Calculated properties

[r²SCAN+rVV10] Ti5Si3(10-10) on top of HfSiS(001): work per unit area to separate the interface into two free surfaces = 2.69 J/m2, shortest interatomic distance across the interface = 2.46 Å, contact potential difference = -0.93 eV
[HSE06] Rb3CdMn2Cl9 (P-3m1): calculated minimum direct energy gap = 4.21 eV
[r²SCAN] AgInW2O8 (C2/c), at T = 600 K: cubic-to-harmonic force ratio in percent at classical thermal displacements = 20, percentage contribution of four-phonon processes to the scattering of heat-carrying phonons = 13, 100 × κC/(κP + κC) = 26
[r²SCAN] HfTaAl (P6_3/mmc), lattice fixed to that of TiTaAl: bulk elastic modulus = 214 GPa
[r²SCAN+rVV10] Ba6RhN2Cl3 (C2/m): electric field gradient Vzz at Rh = -1.96 ×10²¹ V/m², asymmetry parameter η of the Rh EFG tensor = 0.03, electric field gradient Vzz at N = 0.93 ×10²¹ V/m², asymmetry parameter η of the N EFG tensor = 0.00, absolute value of the nuclear quadrupole coupling constant of nitrogen = 0.459 MHz, highest N NQR frequency = 0.345 MHz
[r²SCAN] Na2CaThF8 (I-4m2): energy above the ground-state hull = 6 meV/atom, E_coh = 5.37 eV per atom, volumetric mass density = 4.68 g cm⁻³, DFT+SOC formation energy = -3.933 eV per atom
[r²SCAN + SOC] Na2MnCr2Se6 (C2/m): anisotropy constant K = 0.073 MJ/m³, MAE = 0.037 meV per magnetic atom, spin magnetization μ₀M = 0.43 T
[r²SCAN] CsVO2(SeO3) (P2_1), (100) surface, terminated by Cs over O, O, half a layer of O, V and Se: outward shift δz of outer Cs atoms with respect to mid-slab = -0.18 Å